compound & symmetry & functional & r2SCAN-calculated heat capacity Cp at 300 K [J/(mol K)] \\
\hline
hexagonal PbInNb12Si4C6 & P-6, No. 174 & r2SCAN, quasi-harmonic to first order, at constant pressure, with the electrons' part, if any & 506 \\
tetragonal GaBeBO4 & I-4, No. 82 & r2SCAN, quasi-harmonic to first order, at constant pressure, with the electrons' part, if any & 100.1 \\